Computed values

Within GGA-PBEsol, In3GaP3As (P3m1) is found to have a unit cell volume of 197.8 Å³, a number of formula units Z of 1 and a volume per atom of 24.72 Å³.
cubic strontium titanium trioxide (Pm-3m) was studied in rigid-ion Morse (force field), where its unit cell volume (5 atoms) equals 60.36 Å³.